DFT results

Calculations on the Ca₄Sb₂S(101) surface (I-42d, no. 122) (terminated by half a plane of Sb, with Ca beneath) with r2SCAN+rVV10 yield an average surface formation energy of 0.85 J/m², an occupied surface-state energy relative to the VBM of 0.46 eV, an energy of the lowest unoccupied surface state below the CBM of 0.77 eV and an isotropic part of the mean tensile surface stress of -0.5 N/m.
Calculations on the ScPtIn(11-21) surface (P-62m, no. 189) (terminated by half a plane of Pt, with 2 Pt beneath and, on the other side, terminated by half a plane of Pt, with In beneath) with r²SCAN yield an average surface formation energy of 1.30 J/m² and an isotropic part of the mean tensile surface stress of 1.2 N/m.